* Na2LaScSeS3 in Pm: PET-OMat-S (machine-learned potential) unit-cell volume (8 atoms) 191.6 Å³, volume per atom 23.95 Å³
* TiFeSi in No. 62: GGA-PBEsol volume of the conventional unit cell (12 atoms) 153.0 Å³, volume per atom 12.75 Å³
* WSeTe in No. 164: r2SCAN+rVV10 unit cell volume 139.7 Å³, number of atoms in the cell 6, volume per atom 23.29 Å³
* H4PbPCl3 in No. 146: SCAN+rVV10 unit cell volume (hexagonal axes, Z = 3) 519.8 Å³
* PtCu2Al in No. 216: EAM (force field) unit cell volume 205.2 Å³, number of formula units Z 4
* Zr3SnO8 in No. 8: rigid-ion Morse (force field) unit-cell volume (24 atoms) 355.5 Å³
* Ga5PBi2Sb2 in No. 160: HSE12s cell volume V (hexagonal axes, Z = 3) 847.5 Å³
* FrAg3S2 in No. 164: r2SCAN+rVV10 conventional cell volume (Z = 1) 179.8 Å³
* BaNbF6 in No. 166: r²SCAN cell volume (hexagonal axes, Z = 3) 364.6 Å³
* YNbO4 in No. 141: PET-MAD-S 1.6+D3(BJ) (machine-learned potential) cell volume V (Z = 4) 346.4 Å³
* Hf8Ge13Te3 in No. 2: r²SCAN unit cell volume 922.6 Å³, number of formula units Z 2
* ReTcO6 in No. 225: r²SCAN volume of the conventional unit cell (32 atoms) 418.6 Å³
* TiP-type ZrAs in P63/mmc: r²SCAN cell volume V (Z = 4) 163.9 Å³
* Nb5Se4 in No. 87: GGA-PBEsol conventional cell volume 330.1 Å³, number of atoms in the cell 18, volume per atom 18.34 Å³
* TaPt3 in No. 194: r²SCAN unit cell volume 124.8 Å³, number of atoms in the cell 8, volume per atom 15.60 Å³
* Ca2Cl3F in No. 72: r2SCAN+rVV10 cell volume V 500.9 Å³, number of formula units Z 4, volume per atom 20.87 Å³